Calculated properties

1. rhombohedral Ba2AuCu in R3m, uniaxial strain ε = -1.2% along [1-100]: HSE06 density of states N(E) averaged over approximately E_F ± 0.2 eV 0.506 states/eV per atom, average band velocity magnitude at E_F 3.840 10⁵ m/s, energy relative to the unstrained structure 0.673 meV per atom, uniaxial stress σ (positive in tension) -0.416 GPa
2. monoclinic Ba2V3O9 in P21, under biaxial strain of -0.5% in the (001) plane: GGA-PBEsol (remark: without LO-TO splitting) highest phonon wavenumber at q = 0 (without LO–TO splitting) 916 cm⁻¹
3. Bi2O2(TeO3) in Aem2, interstitial H: HSE06 (remark: further charges may be stable) E(-1/+1) - E_VBM 3.04 eV, E_CBM - E(-1/+1) 0.11 eV
4. BaSrLa2O4 in P4/mmm: r²SCAN net spin moment 0.00 μ_B/atom